DFT results

Formula & Symmetry & Functional & Result \\
\hline
Ti$_{3}$Fe$_{5}$B$_{2}$ & P4/mbm & DFT-r2SCAN & energy of formation -0.30 eV per atom \\
Ti$_{12}$CuAl$_{3}$ & P4/mmm & DFT-r2SCAN & field gradient Vzz (Cu) 0.35 ×10²¹ V/m²; field gradient's asymmetry (Cu) 0.44; quadrupole coupling size (Cu) 1.88 MHz; highest NQR line (Cu) 0.969 MHz \\